Calculated properties

Crystal, Space group, Case, Theory, Energy of the lowest-lying plasmon mode for the most conducting or the mean polarization [eV]
LiCa3Te4, Pm-3m, "wavelength: 633, thickness: 10", "r2SCAN+rVV10, for the best-conducting or the mean polarisation", 1.32